Simulation summary

Task: estimate the r²SCAN result for Ba6 In2 Ir1 in P2₁/c.
Answer: number of electrons outside the atoms per formula unit 0.24

Task: estimate the r²SCAN result for Sc5 Zr3 in Pmn2₁.
Answer: number of electrons outside the atoms per formula unit 0.18

Task: estimate the r²SCAN result for Ag3 Ga4 Mg4 in C2/m.
Answer: number of electrons outside the atoms per formula unit 0.04

Task: estimate the r²SCAN result for Al1 Ca12 Cu6 in Im3̄.
Answer: number of electrons outside the atoms per formula unit 0.98

Q: What does r²SCAN give for Al2 N1 Y6 in Fm3̄m?
A: The number of electrons outside the atoms per formula unit is 0.69.

Task: estimate the r²SCAN result for Hf1 Mg3 Zr3 in P6₃/m.
Answer: number of electrons outside the atoms per formula unit 0.03

Task: estimate the r²SCAN result for In1 Y5 in Cmmm.
Answer: number of electrons outside the atoms per formula unit 0.48

Q: What does r²SCAN give for Ba6Sr2Mg in C2/m?
A: The number of electrons outside the atoms per formula unit is 0.21.